| crystal | theory | remark | electron Schottky barrier [eV] | hole Schottky barrier [eV] |
|---|---|---|---|---|
| Fm-3m Au(111) on C2/c Bi2Ti4O11(201) | r²SCAN+rVV10 with HSE06 band edges | this method failed a lab check: a barrier's change between two metals on one substrate | 0.546 | 3.01 |